Calculated properties

We ran HSE06 on K2CaMgP2 (space group No. 72) and found that its computed direct band gap is 2.59 eV and its computed E_gap with SO coupling is 2.31 eV.
We ran r2SCAN0 on ordered Sr0.8Ca0.2O (space group No. 12) and found that its computed direct band gap is 6.05 eV, its crystal density is 4.80 g/cm³ and its ΔE vs. competing phases is 19 meV/atom.